Formula	Space group	System	Functional	Result
SnGa2SrO6	R-3	-	r2SCAN	electron occupation of the 4s subshell per gallium atom 0.6; Ga 4s-band center vs. VBM (occupied states) -4.88 eV; electron occupation of the 4p subshell per gallium atom 0.7; Ga 4p-band center vs. VBM (occupied states) -2.78 eV; electron occupation of the 5s subshell per tin atom 0.6; Sn 5s-band center vs. VBM (occupied states) -5.54 eV
C10H5BrCl2N2	P21	-	HSE06	computed minimum direct band gap 4.43 eV; computed band gap with SOC 4.42 eV
Ti3SiN	Cmcm	neutral vacancy on the titanium sublattice (V(Ti)), Ti-rich chemical potential, lattice site 4c, frac. coords. [0, 0.05, 0.25]	r2SCAN	E_form 3.57 eV
AlGa2AsTe3	Cm	temperature: 300 K	r²SCAN+rVV10	v_median of heat carriers along the axis of smallest κ 1.1 km/s; median relaxation time of heat-carrying phonons along the lowest-κ direction 32 ps
AlFrS3	P21/c	-	r²SCAN+rVV10	E above hull 19 meV/atom; ρ_calc 4.00 g/cc; formation energy E_f calculated with spin–orbit coupling (SOC) -1.206 eV per atom
tetragonal HgCdTe2(001) [zincblende (100)] with a tetragonal RuO2(110) overlayer	-	-	r²SCAN+rVV10	minimum atom–atom distance between film and substrate 1.99 Å; interface dipole potential step ΔV 1.42 eV
BiCeTe	P4/nmm	-1.5% isotropic strain within the (100) plane	HSE06	computed band gap 0.00 eV
SrScIr4	F-43m	-	r²SCAN-L	cell volume per atom 18.1 Å³ per atom
CrB-type HfAl	Cmcm	-	PBEsol + spin-orbit coupling	ρ(300 K) 29.0 μΩ cm
TaCoRh	C2/m	-1% biaxial strain in the (001) plane	PBEsol	lowest zone-center optical phonon frequency (negative if imaginary) 109.9 cm⁻¹
Zn3FeTi8	P4/mmm	-	r2SCAN	dNN(Ti–Fe) 2.57 Å; dNN(Ti–Zn) 2.75 Å
Mg4AgZn2	R-3m	-	r2SCAN	mean Bader atomic volume of magnesium 7.8 Å³; mean Bader atomic volume of silver 30.3 Å³; mean Bader atomic volume of zinc 37.1 Å³